PET-OMAD-S (machine-learned potential) run on TiS2 (P42/mnm) finished: unit cell volume (6 atoms) = 113.4 Å³, volume per atom = 18.90 Å³
rev-vdW-DF2 run on infinite-layer CaCuO₂ finished: unit cell volume = 46.88 Å³, number of atoms in the cell = 4